Simulation summary

Compound; Space group; Case; Theory; Remark; Result
S4Ta3Te2; No. 156; -; r2SCAN+rVV10; -; calculated density 7.66 g/cc
Gd5Ge3C; P63/mcm; -; r²SCAN; -; "calculated density 8.06 g/cc; ΔE vs. competing phases 39 meV/atom; crystal binding energy relative to isolated atoms 5.14 eV atom⁻¹; DOS at the Fermi level 0.63 per eV per atom"
amorphous Hf55Al45 oxynitride with 50% N; -; -; r2SCAN+rVV10; a learned potential made the glass; mass density (ρ) 7.46 g/cc
Al2Ga2Sr; No. 139; -; r²SCAN; -; calculated density 4.29 g/cc
a-Si0.73Al0.27O0.607N0.839; -; -; r2SCAN+rVV10; a learned potential made the glass; mass density (ρ) 2.94 g/cc
CuO4Pd3; No. 53; -; r2SCAN+U; -; "calculated density 7.70 g/cc; ΔE vs. competing phases 2 meV/atom"
BiIrSe5Y; No. 11; -; r2SCAN+rVV10; -; "calculated density 7.21 g/cc; ΔE vs. competing phases 56 meV/atom; crystal binding energy relative to isolated atoms 4.42 eV atom⁻¹; DOS at the Fermi level 0.02 per eV per atom"
Ru2SnU2; No. 127; non-spin-polarized; r²SCAN; -; "calculated density 13.48 g/cc; crystal binding energy relative to isolated atoms 5.65 eV atom⁻¹; DOS at the Fermi level 0.721 per eV per atom"